Crystal & Space group & Functional & Remark & Result \\
\hline
Cu2MnO4 & Fddd & r²SCAN+U & - & net magnetic moment 5.00 μB per formula unit \\
Bi2C6Hf6NaTa & P-3m1 & r²SCAN & - & total magnetic moment per formula unit 0.00 μB \\
Ca3Co2O12V3 & C2/c & r²SCAN+U & the magnetic order is undecided & magnetic moment 3.50 μB per formula unit \\
Co4Ga11Mn9 & C2/m & r²SCAN & the magnetic order is undecided & net magnetic moment 0.09 μB per formula unit \\
SnTe4U & Imm2 & r²SCAN+rVV10 & the magnetic order is undecided & magnetic moment 2.00 μB per formula unit \\
Ba2CrNbO5S & I4mm & r²SCAN & not the ground state & net moment 3.0 μB/formula unit \\
Cd2CoGeO5 & P2_1 & r²SCAN & another spin order may be lower & net magnetic moment 3.02 μB per formula unit \\
Heusler AlNi2Ti & - & r²SCAN+D3 & - & total magnetic moment 0.00 μB/formula unit \\